Calculated properties

r²SCAN run on TiIrPt2 [P4/mmm] finished: shear modulus of elasticity = 149 GPa, Young modulus = 381 GPa, Poisson's ratio ν = 0.27, ρ = 17.8 g cm⁻³, inverse volume compressibility = 282 GPa, universal anisotropic index = 0.26